Computed values

K2ZnGeO4 [I-4] by r²SCANh => calculated band gap 4.48 eV